Computed values

Within MACE-MPA-0 (machine-learned potential), ZrNbN2 in P-6m2 is found to have a cell volume V (Z = 1) of 45.64 Å³.
Within DFT (r2SCAN), LaBiO4 in I4_1/a is found to have a cell volume V (24 atoms) of 359.8 Å³.
LiLaMgP2 in Pmmm was studied in DFT-PBE, where its cell volume V equals 96.31 Å³, its number of atoms in the cell equals 5 and its volume per atom equals 19.26 Å³.
Li3SrTaO5 in P-1 was studied in DFT (r2SCAN), where its cell volume V equals 235.4 Å³, its number of formula units Z equals 2 and its volume per atom equals 11.77 Å³.
LaIr3Pt2 in P6/mmm was studied in DFT-PBEsol, where its cell volume V equals 106.4 Å³ and its number of atoms in the cell equals 6.
Within DFT-PBEsol, bismuth antimonate in Cm is found to have a cell volume V of 181.7 Å³ and a number of formula units Z of 2.
Within AM05, alpha-zinc phosphide is found to have a cell volume V (40 atoms) of 716.4 Å³.
β-gallium oxide was studied in r2SCANh, where its cell volume V (20 atoms) equals 208.2 Å³ and its volume per atom equals 10.41 Å³.
CaZrO3 in R3c was studied in DFT-PBEsol, where its cell volume V (hexagonal axes) equals 391.8 Å³ and its number of atoms in the cell equals 30.
Within DFT (r2SCAN), Ca2Au7Zn in P-4m2 is found to have a cell volume V (Z = 1) of 208.1 Å³ and a volume per atom of 20.81 Å³.
Within DFT (r2SCAN), TlVO3 in P21/c is found to have a cell volume V of 333.8 Å³ and a number of atoms in the cell of 20.
Within DFT (r2SCAN), MgCd2O3 in Immm is found to have a cell volume V (Z = 2) of 142.7 Å³.